We ran r2SCAN meta-GGA on tetragonal PuHg<sub>8</sub> (I4/mmm) and found that its net moment per formula unit is 0.00 μB.